LuFe2O4 (space group R-3m) by r²SCAN+rVV10 => volume of the conventional unit cell (hexagonal axes, 21 atoms) 250.3 Å³
Na2Te (space group Fm-3m) by PBE+D3(BJ) => volume of the unit cell (12 atoms) 372.2 Å³
WCoNiSi3 (space group Pmm2) by SG4 => unit cell volume 80.91 Å³, number of formula units Z 1
LaAl2C2 (space group P-3m1) by PET-MAD-S 1.6 (machine-learned potential) => unit-cell volume 71.25 Å³, number of atoms in the cell 5